hexagonal Y6WBi2 (P-62m) by r2SCAN+rVV10 -> nearest neighbours (Y–W) 2.94 Å, nearest neighbours (Y–Bi) 3.21 Å
NaTa2Si2O8(PO4) (Cc) by r2SCAN -> nearest neighbours (P–O) 1.52 Å, nearest neighbours (Si–O) 1.61 Å, nearest neighbours (Ta–O) 1.89 Å, nearest neighbours (Na–O) 2.43 Å
K3Sm2YSe6 (C2/m) by r2SCAN+rVV10 -> nearest neighbours (Y–Se) 2.89 Å, nearest neighbours (Sm–Se) 2.93 Å, nearest neighbours (K–Se) 3.27 Å
rhombohedral K3MnIn3Br8 (R-3m) by r2SCAN+U+rVV10 -> nearest neighbours (Mn–Br) 2.74 Å, nearest neighbours (K–Br) 3.22 Å, nearest neighbours (In–Br) 3.27 Å